Simulation summary

Compound; Space group; Theory; Unit cell volume (hexagonal axes, 21 atoms) [Å³]; Volume per atom [Å³]
Ca-In-Al compound Ca4In2Al; R-3m, No. 166; r2SCAN meta-GGA; 650.2; 30.96